DFT results

Task: estimate the MACE-MPA-0 (machine-learned potential) result for PdNiCu in I4mm.
Answer: volume of the unit cell (Z = 2) 77.20 Å³

Task: estimate the hybrid DFT (HSE06) result for Al2TeS in P4/mmm.
Answer: volume of the unit cell 84.55 Å³, number of atoms in the cell 4 and volume per atom 21.14 Å³

Q: What does DFT-PBEsol give for TaWAl in P-6m2?
A: The volume of the unit cell (3 atoms) is 49.64 Å³.

Q: What does r2SCAN+rVV10 give for YAg3Cl6 in R-3?
A: The volume of the unit cell (hexagonal axes, 30 atoms) is 738.3 Å³.

Task: estimate the r2SCAN+rVV10 result for MgMnTa2Se6 in P1.
Answer: volume of the unit cell 1312 Å³ and number of atoms in the cell 60

Q: What does PET-OMat-S (machine-learned potential) give for MgZn3O4 in P3m1?
A: The volume of the unit cell is 98.91 Å³ and the number of formula units Z is 1.

Q: What does r2SCAN+rVV10 give for Ca3BiI3 in Pm-3m?
A: The volume of the unit cell (Z = 1) is 257.9 Å³ and the volume per atom is 36.84 Å³.

Q: What does DFT (r2SCAN) give for ScNi4Sb in F-43m?
A: The volume of the unit cell is 321.6 Å³, the number of atoms in the cell is 24 and the volume per atom is 13.40 Å³.